DFT results

formula; space group; theory; absorption cross section per unit volume of a small sphere in water from 400 to 700 nm [μm²/μm³]; absorption cross section per unit volume of a small sphere in water from 700 to 1350 nm [μm²/μm³]
copper zinc silicide (Cu₅Zn₂Si); I4/mmm, No. 139; r2SCAN; 22; 3.0
Mo-Fe-Rh compound MoFe₄Rh; F4̄3m, No. 216; r2SCAN; 9.6; 3.2
Ti6PdC4; Cmcm; r2SCAN; 13; 6.3
La-Ni-Al compound LaNi₂Al; R3̄m, No. 166; r2SCAN; 20; 5.3
barium copper gallium germanide (BaCuGaGe₂); I4̄m2, No. 119; r2SCAN; 13; 6.1
YAuZn4; Cmcm; r2SCAN; 19; 3.3
La₄BiNS₂; Cmcm, No. 63; r2SCAN+rVV10; 12; 12
Mg-Ir-Cu compound Mg₅Ir₂Cu; Pbam, No. 55; r2SCAN; 20; 4.2
Ca-Au-Al compound Ca₃Au₄Al₄; Immm, No. 71; r2SCAN; 22; 6.2
Hf-Ga compound Hf₃Ga₄; Cmcm, No. 63; r2SCAN; 13; 6.1
Ca-Au-In compound CaAu₁₁In; C2/m, No. 12; r2SCAN; 27; 3.1
PdV2Se6; C2/m; r2SCAN+rVV10; 10; 3.7
hafnium zirconium phosphide (HfZr₅P₆); C2/m, No. 12; r2SCAN; 21; 8.1
HfZr2Al; P4/mmm; r2SCAN; 15; 4.8
Mg-Ir-Cu compound MgIrCu; Imma, No. 74; r2SCAN; 18; 5.1
scandium bismuth selenide (Sc₄BiSe₂); Cmcm, No. 63; r2SCAN; 21; 8.2
Ag-Zn-Ga compound Ag₉ZnGa₂; P4/mmm, No. 123; r2SCAN; 29; 1.3
Y3AuAl3Sn2; P-62m; r2SCAN; 12; 4.2
Mg-Pt-Ag compound Mg₃PtAg; Cmcm, No. 63; r2SCAN; 21; 2.9
Pd-Au-Bi compound Pd₅AuBi₂; Pmma, No. 51; r2SCAN; 15; 5.6
barium copper zinc antimonide (Ba₃Cu₂Zn₂Sb₄); P3̄m1, No. 164; r2SCAN+rVV10; 12; 1.0
Ni-Cu compound Ni₃Cu; Imm2, No. 44; r2SCAN; 17; 3.5
La₄As₂PSe; P2/m, No. 10; r2SCAN+rVV10; 9.7; 7.4
Hf-Zn-Al compound Hf₄Zn₂Al₅; P2/m, No. 10; r2SCAN; 13; 4.7